Simulation summary

Q: What does r²SCAN give for tetragonal Mg-In-Sn compound Mg4InSn5(001) (space group P4/mmm, no. 123) (top layer In, then Sn)?
A: The E_vac − EF is 3.84 eV.

Q: What does r²SCAN give for the (010) face of orthorhombic platinum tin oxide (PtSnO4) (space group Cmmm, no. 65)?
A: The E_vac − EF is 6.24 eV.

Task: estimate the HSE12s result for a 2D sheet of hafnium zirconium tantalum selenide (HfZrTa2Se8).
Answer: E_vac − EF 4.98 eV

Q: What does r²SCAN give for tetragonal Cs-Hg compound CsHg8(110) (space group I4/mmm, no. 139)?
A: The E_vac − EF is 3.37 eV.